Simulation summary

Q: What does EAM (force field) give for Co2NiAl3 (space group P4/mmm)?
A: The lowest optical phonon at the zone centre (negative if imaginary) is 124.5 cm⁻¹.

Task: estimate the r2SCAN+rVV10 shifted to the HSE06 gap result for monoclinic RuSiON5H12F7 (space group Pc).
Answer: refractive index at 589 nm (at 41° from a) 1.54, refractive index at 589 nm (along b) 1.55 and refractive index at 589 nm (at 20° from c) 1.92

Task: estimate the DFT (r2SCAN) result for triclinic Na2AgHgF8 (space group P-1).
Answer: field gradient Vzz (Na) 0.33 ×10²¹ V/m², field gradient's asymmetry (Na) 0.62, quadrupole coupling size (Na) 0.833 MHz, highest NQR line (Na) 0.442 MHz and field gradient Vzz (Ag) -19.4 ×10²¹ V/m²

Task: estimate the DFT (LDA) result for MgZnPI (space group Pmm2).
Answer: electron effective mass 0.34 m_e

Q: What does vdW-DF2 give for tetragonal Au2ZnSiS4 (space group I-42m)?
A: The volume is 23.0 Å³/atom.

Task: estimate the r2SCAN with HSE06 band edges result for a Tl antisite on the S site in orthorhombic TlTaS3 (space group Pnma) (4c site (0.31, 0.25, 0.5)) (remark: further charges may be stable).
Answer: unpaired electrons (charge +3) 0.00 and unpaired electrons (charge +2) 1

Task: estimate the DFT (r2SCAN) result for tetragonal Cs2O8IBr (space group I-4m2).
Answer: lowest optical phonon at the zone centre (negative if imaginary) -41.65 cm⁻¹, mean electronic relative permittivity 2.457, long-wavelength refractive index (mean over directions) 1.567 and birefringence (extraordinary less ordinary index) -0.008

Q: What does r2SCAN+rVV10 give for hexagonal Ba4RhAgZn2 (space group P-6m2)?
A: The electrons per atom (filled shells, Zn 3d) is 10 and the band centre from the Fermi level (filled shells, Zn 3d) is -7.43 eV.